DFT results

According to HSE06, the (100) face of Cs$_{3}$(HSeO$_{4}$)(SeO$_{4}$) (space group P2$_{1}$/m) (terminated by 2 Cs over 2 O, from the bulk band edges) has a surface ionisation energy of 6.8 eV. According to r2SCAN, the (001) face of LaCuNb$_{2}$O$_{7}$Br (space group P4/mmm) (terminated by a half layer of CuBr over O, from the bulk band edges) has a surface ionisation energy of 6.8 eV. At the r2SCAN level, the (11-2) surface of Ca2NbMoO6 (space group P21/c) shows a surface ionisation energy of 3.8 eV. According to HSE06+D3, a 2D form of Sn$_{2}$TeS$_{6}$ (space group P-31m) (4 layers) has a surface ionisation energy of 6.3 eV. At the r2SCAN level, the (311) face of Pb$_{2}$HfO$_{6}$ (space group Pbcn) shows a surface ionisation energy of 7.3 eV. At the r²SCAN+rVV10 level, the (210) surface of Ag2Se (space group Pnma) shows a surface ionisation energy of 5.2 eV. At the r²SCAN+rVV10 level, the (110) surface of Nd3Au3Bi4 (space group I-43d) (ending in 2 Bi over NdAu, from the bulk band edges) (remark: 4f levels left out) shows a surface ionisation energy of 4.8 eV. According to r²SCAN+rVV10, the (001) face of BaLaAuTe$_{3}$ (space group Cmcm) (terminated by a half layer of BaAuTe over Te, from the bulk band edges) has a surface ionisation energy of 4.7 eV.